Calculated properties

NH4(HF)3F (R3c) / HSE06 / theoretical minimum direct energy gap: 9.86 eV / bandgap calculated with spin–orbit coupling (SOC): 9.83 eV
K2UTiN4 (P2/m) / r2SCAN / energy above the convex hull: 28 meV/atom / cohesive energy: 5.00 eV atom⁻¹ / mass per unit volume: 5.86 g/cm3 / heat of formation with spin-orbit effects included: -1.156 eV atom⁻¹
VMnRuZn (F-43m) / r²SCAN with spin–orbit coupling / spin contribution to the magnetization: 0.45 T
Ca3SiO (Imma) / r²SCAN with spin–orbit coupling (remark: The undoped crystal's own electrons and holes change the coefficient by 10 μV/K or more up to 10¹⁸ per cm³ at 600 K and up to 10¹⁹ at 900 K, and the second set's often at heavier doping and lower temperature too. Those values hang on the gap, and on giving electrons and holes the same relaxation time. r2SCAN usually makes a gap too narrow. HSE06 gives these bands a gap of 0.58 eV) / intrinsic c-axis thermopower at 300 K: -71 μV/K / intrinsic c-axis thermopower at 600 K: 22 μV/K / intrinsic c-axis thermopower at 900 K: 41 μV/K